DFT results

* Ti10Ni9Sb10 (P1): r2SCAN Ti–Ni nearest-neighbor distance 2.49 angstrom, Ni–Sb nearest-neighbor distance 2.51 angstrom
* InIrY₂ (P4/mmm, #123): r2SCAN Y–Ir nearest-neighbor distance 2.95 angstrom, Y–In nearest-neighbor distance 3.35 angstrom